First-principles data

Calculations on Sr2MgAg3Sn4 (space group P-4m2) with r2SCAN meta-GGA yield an E_form of -0.41 eV/atom.
Calculations on BaPtIn5 (space group P4/mmm) with r2SCAN meta-GGA yield an unscreened free-carrier plasma energy ħω_p of 5.19 eV, a minimum Drude plasma frequency over polarization directions of 4.57 eV, an energy of the lowest plasmon mode of 11.39 eV, a −ε′/ε″ (633 nm) of 0.75, an absorptance averaged over the solar spectrum in the opaque limit of 32 % and a visible transmittance T_vis at a film thickness of 10 nm of 24 %.
Calculations on AgGa2Al3 (space group C2/m) with r2SCAN meta-GGA yield an imaginary part of the interband dielectric function at 3 eV of 11 and an imaginary part of the interband dielectric function at 5 eV of 1.9.
Calculations on orthorhombic IrIn3 intermetallic (space group Pnma, orthorhombic) (temp. 300 K) with r2SCAN meta-GGA yield a phonon frequency below which 50% of the heat is carried of 36 cm⁻¹ and a phonon frequency below which 90% of the heat is carried of 96 cm⁻¹.
Calculations on orthorhombic lanthanum palladium germanide LaPd5Ge2 (space group Immm, orthorhombic) with r2SCAN meta-GGA yield a lanthanum electric field gradient (Vzz) of -6.21 ×10²¹ V/m², an asymmetry parameter η of the La EFG tensor of 0.08, a magnitude of CQ(La) of 30.9 MHz, a position of the highest-frequency peak in the lanthanum NQR spectrum of 6.63 MHz, a germanium electric field gradient (Vzz) of 8.07 ×10²¹ V/m² and an asymmetry parameter η of the Ge EFG tensor of 0.28.
With r2SCAN+rVV10, we obtain for amorphous Ge16Te50S34 (remark: a learned potential made the glass; the alloy has partly unmixed; this method failed its lab check; its conductivities tend to be low) an Allen-Feldman thermal conductivity at 600 K of 0.134 W/(m·K).
With RPBE, we obtain for hexagonal palladium silicide (space group P-62m, hexagonal) a P-wave velocity of 4.99 km/s, a shear wave velocity of 2.25 km/s and a Debye temperature (ΘD) of 299 K. As measured, it has a Debye temperature of 337 K (calorimetric, low-temperature specific heat).
With HSE06+D3(BJ), we obtain for triclinic NbS2IBr (space group P-1, triclinic) a calculated direct gap Eg,dir of 2.248 eV.
With r2SCAN meta-GGA, we obtain for D019 SnMg3 a g(EF) of 0.45 per eV per atom.
With r2SCAN+D3, we obtain for glassy As33Si19Te48 (remark: a learned potential made the glass) a formation energy of 0.065 eV/atom.
With r2SCAN meta-GGA, we obtain for a neutral Se vacancy in CuPdAsSe2 (space group P21/c) a vacancy-induced change in total magnetic moment of 0.00 μB.
Calculations on trigonal zinc rhodium plutonium oxide ZnRhPuO6 (space group P-31c, trigonal) with r2SCAN shifted to the HSE06 gap yield a calculated blueshift of the absorption onset from the bandgap of 0.14 eV, a lowest photon energy with direct absorption coefficient α_dir ≥ 10 μm⁻¹ of 1.93 eV, a 589 nm absorption coefficient due to k-conserving transitions of 12 per μm and a limiting efficiency of a 0.5-micrometre-thick solar cell based on the direct absorption spectrum of 24.0 %.
Calculations on Co2O3 (space group Pbca) with HSE06 hybrid DFT yield a calculated bandgap of 3.56 eV. When Co2O3 (phase not stated) is measured, the band gap is 1.8 eV (approximate value).
Calculations on tetragonal Ti4MnPd intermetallic (space group P4/mmm, tetragonal) with r2SCAN meta-GGA yield a Néel temperature TN of 549 K, a molecular-field ordering temperature of 822 K, a Weiss constant θ of 783 K and a bandwidth of spin-wave excitations of 292 meV.
Calculations on orthorhombic cesium thorium fluoride Cs2ThF6 (space group Immm, orthorhombic) with r2SCAN meta-GGA yield an energy above the convex hull of 18 meV per atom, an atomisation energy per atom of 5.25 eV/atom, a ρ of 5.18 g/cm^3 and an E_form (SOC) of -3.848 eV/atom.
With r2SCAN meta-GGA, we obtain for trigonal SrSnAs2O8 (space group P-3, trigonal) a shear modulus G of 29.8 GPa, a Young's modulus of elasticity of 74.5 GPa, a Poisson's ratio ν of 0.25, a ρ of 4.85 g/cm^3, a B of 50.0 GPa and a universal elastic anisotropy index of 0.23.
Calculations on triclinic PbIn5Sb3Te (space group P1, triclinic) with r2SCAN+rVV10 yield a bulk elastic modulus of 41 GPa.
Calculations on trigonal cobalt titanium sulfide Co3TiS5 (space group P-3m1, trigonal) with r2SCAN+rVV10 (remark: the magnetic order is undecided) yield a net magnetization of 0.01 Bohr magnetons per atom.
Calculations on RbY2AgS4 (space group Cmcm) with r2SCAN+rVV10 yield a volume per atom of 24.3 A^3/atom.
Calculations on Sc2Zn3Ga4 (space group Cmce) with r2SCAN meta-GGA yield a volume-normalised absorption cross-section of a small spherical particle in water over 400–700 nm of 12 μm²/μm³ and a volume-normalised absorption cross-section of a small spherical particle in water over 700–1350 nm of 3.7 μm²/μm³.
With HSE06 hybrid DFT, we obtain for orthorhombic potassium platinum telluride K2Pt3Te4 (space group Fmmm, orthorhombic) a volume per atom of 31.5 A^3/atom.
Calculations on tetragonal Au3AgCu2 intermetallic (space group P4/mmm, tetragonal) with DFT-LDA yield a density of states N(E) averaged over approximately EF ± 0.2 eV of 0.295 states/eV per atom.
Calculations on Nb12MoO33 (space group P1) with r2SCAN meta-GGA yield a highest electromechanical coupling k² in the thickness-shear mode of 0.0 %, a largest effective e31 of a substrate-clamped film of 0.17 C/m² and a max. energy harvesting FoM of 0.07 GPa.
With r2SCAN+rVV10, we obtain for Pm-3m Sr3BiN(110) on Fm-3m Cs2TeCl6(110) a W_sep of 1.13 J/m^2 and a shortest film–substrate distance of 2.85 angstrom.